Simulation summary

Crystal, Theory, Remark, n at 633 nm
a-SnInAlOx (Sn:In:Al = 53:31:16), r2SCAN with HSE06's shift, a learned potential made the glass, 2.033
"a-SiC (atomic ratio Si:C = 91:9, density 2.411 g/cm³)", r2SCAN with HSE06's shift, a learned potential made the glass; this method failed a lab check: refractive index, 4.388